formula	symmetry	method	ΔE to VB top of opposite spin [eV]
GdTm(PO4)2	I-4m2	r²SCAN	0.01